Calculated properties

compound; symmetry; theory; bulk modulus [GPa]
InSiP; R3m; PET-OMAD-S (machine-learned potential); 70
PtAlSi; F4̄3m; r2SCAN; 166
Hg₂Ta₂O₇ pyrochlore; -; r2SCAN; 177
Ti₃Nb₃Ge₄; Amm2; SevenNet-l3i5 (machine-learned potential); 141